DFT results

Crystal; Theory; Remark; Result
R-3 Ba2BiSbO6(10-14) on Pm-3m BaSnO3(110), fit 2; r2SCAN+rVV10; -; "work of separation W_sep 2.59 J m-2; shortest nearest-neighbor distance across the interface 2.02 Å; interface dipole -0.393 eV"
P-421m AgYTe2(100) on P63/mmc WSe2(0001); r2SCAN+rVV10; -; "work of separation W_sep 0.188 J m-2; shortest nearest-neighbor distance across the interface 3.68 Å; interface dipole -0.0576 eV"
Tl(0001) on SnO2(101) (rutile structure); r2SCAN+rVV10; this method failed a lab check: a work of adhesion's change between two substrates; "work of separation W_sep 1.15 J m-2; work of adhesion (capped at twice the metal surface energy) 0.94 J m-2; contact angle θ 0 °"
BaSiN2(010) [Cmce] covered by La2Hf2O7(110) [Fd-3m]; r2SCAN+rVV10; -; "work of separation W_sep 0.724 J m-2; shortest nearest-neighbor distance across the interface 2.41 Å; interface dipole 1.36 eV"
TiN(100) [Fm-3m] covered by LaCu2(0001) [P6/mmm]; r2SCAN+rVV10; -; "work of separation W_sep 1.74 J m-2; shortest nearest-neighbor distance across the interface 1.97 Å; ΔΦ (LaCu2 relative to TiN) 1.47 eV"
F-43m CdTe(111)B on P-3m1 BaMg2Sb2(0001); r2SCAN+rVV10; -; "work of separation W_sep 0.925 J m-2; shortest nearest-neighbor distance across the interface 2.77 Å; interface dipole 0.708 eV"
P42/mnm GeO2(100) on P63/m Si3N4(11-20); r2SCAN+rVV10; -; "work of separation W_sep 1.91 J m-2; shortest nearest-neighbor distance across the interface 1.61 Å; interface dipole -0.58 eV"
BaGeO3(001) [P212121] covered by PbZrO3(011) [Pbam]; r2SCAN+rVV10; -; "work of separation W_sep 1.07 J m-2; shortest nearest-neighbor distance across the interface 2.01 Å; interface dipole 0.91 eV"